SrCaMo₂O₈ (space group I-4, tetragonal); PET-OMAD-S (machine-learned potential); cell volume: 325.3 Å³; number of formula units Z: 2
CeMnCl6 (space group P42nm); r²SCAN+U; cell volume: 445.3 Å³; number of formula units Z: 2
Li₂ZnAl (space group F-43m, cubic); r2SCAN meta-GGA; cell volume (Z = 4): 235.5 Å³
TlAlAs2 (space group P-4m2); r²SCAN+rVV10; cell volume: 104.2 Å³; number of atoms in the cell: 4